DFT results

[HSE06] PrH3 (C2/m): K_HSE06 = 80 GPa, HSE06 shear modulus G = 54 GPa, HSE06 Young's modulus = 133 GPa
[WC] MnAu₂In (Pmmm, orthorhombic) (remark: doubtful: it includes the strain energy of another functional's geometry): ΔEf = -0.05 eV atom⁻¹
[r2SCAN + spin-orbit coupling] Cs₂B₁₂Cl₁₂ (R-3, rhombohedral): r2SCAN-calculated gap including spin-orbit effects = 3.68 eV
[r2SCAN+rVV10] Ca2AgSb (Fm-3m): reflectance dip wavelength = 550 nm, R_min at the reflectivity dip = 36 %